compound  space group  theory  result
orthorhombic Si3Ge5  No. 38  LDA  unit cell volume 363.2 Å³; number of formula units Z 2
L12 LaSn3  Pm-3m  revPBE  conventional cell volume 116.5 Å³; number of atoms in the cell 4
tetragonal BeK3F5  No. 140  r2SCAN+rVV10  conventional cell volume (36 atoms) 524.5 Å³
orthorhombic RuGa2O6  No. 60  HSE06  unit cell volume (Z = 4) 359.3 Å³
alpha-GeTe  -  PBEsol  conventional cell volume (hexagonal axes, 6 atoms) 157.1 Å³
K2LiMnF6  Fm-3m  PBEsol  cell volume V 506.1 Å³; number of atoms in the cell 40; volume per atom 12.65 Å³
tetragonal Al2CaTe4  No. 125  r2SCAN  cell volume V (14 atoms) 448.3 Å³
rhombohedral NH4MnAs3S6  No. 146  r2SCAN  volume of the unit cell (hexagonal axes, Z = 3) 825.8 Å³